DFT results

r²SCAN, harmonic predicts that Y₅N (space group R3̄m) has a top of the phonon spectrum by r2SCAN of 384 cm⁻¹, a lowest phonon among the waves that double the cell (negative if imaginary) by r2SCAN of 19 cm⁻¹ and a ratio of the lowest phonon gap's upper edge to its lower by r2SCAN (1 if there is no gap) of 1.076.
r²SCAN, harmonic predicts that Ba2InNbO6 (space group Fm-3m) has a top of the phonon spectrum by r2SCAN of 797 cm⁻¹, a lowest phonon among the waves that double the cell (negative if imaginary) by r2SCAN of 84 cm⁻¹, a ratio of the lowest phonon gap's upper edge to its lower (1 if there is no gap) by r2SCAN of 1.06 and a frequency of the octahedra's tilt by r2SCAN (negative if imaginary) of 64.9 cm⁻¹.